Simulation summary

| compound | space group | functional | remark | result |
|---|---|---|---|---|
| ScB3N4 | P-4m2 | optB86b-vdW | - | electronic DOS in a window of about ±0.2 eV centered on the Fermi energy 0.103 states/eV per atom |
| t-HfO$_2$(001) on hexagonal WC(10-10) | - | r2SCAN+rVV10 | an idealized interface; this method failed its lab check | inverse interface capacitance with both electronic and lattice screening -0.7 m²/F; relaxed-ion interfacial contribution to the equivalent oxide thickness -0.2 Å |
| CuFeCrO4 | P4122 | r2SCAN+U shifted to the HSE06 gap | - | computed onset energy in excess of the band gap E$_g$ 0.03 eV; threshold energy for direct absorption of 10 per micrometer 2.32 eV; absorption coefficient at 589 nm from direct transitions 0.00 per μm; ideal solar cell efficiency η (thickness L = 0.5 μm, direct absorption) 17.0 % |
| Pm-3m SrTl(111) on P63/mmc AgCoO2(0001) | - | r2SCAN+rVV10 | - | minimum interfacial distance 2.39 Å; potential step due to the interface dipole -1.11 eV |